BaLaGa₄ intermetallic in Immm; r2SCAN meta-GGA; energy above hull: 47 meV/atom; cohesive energy: 3.54 eV/atom; states at Fermi level: 0.51 per eV per atom; unenhanced Sommerfeld coefficient: 7.26 mJ/(mol K²); density: 5.87 g/cm³
TaTiCoIn in P4mm; PBEsol+DMFT; electronic heat capacity coefficient γ: 15.812 mJ/(mol K²)
CaFe₄As₃ (calcium iron arsenide) in Pnma; r2SCAN meta-GGA; energy above hull: 5 meV/atom; cohesive energy: 4.06 eV/atom; states at Fermi level: 0.49 per eV per atom; unenhanced Sommerfeld coefficient: 9.28 mJ/(mol K²); density: 6.11 g/cm³
AlB2-type ZrB₂; PET-OMAD-S (machine-learned potential); mean linear thermal expansion coefficient at 300 K: 5.997 10⁻⁶/K; mean Grüneisen parameter at 300 K: 1.447; heat capacity at constant pressure at 300 K: 50.22 J/(mol K); entropy at 298.15 K: 38.22 J/(mol K) [measured: linear thermal expansion coefficient 5.9 10⁻⁶/K (AlB2 type (C32), ceramic), heat capacity 48.6 J/(mol K) (298 K), standard entropy 35.9 J/(mol K) (298 K)]